[r2SCAN meta-GGA] InGaBAlAs4 in No. 6: d_avg (As site to first-shell neighbours) = 2.373 Å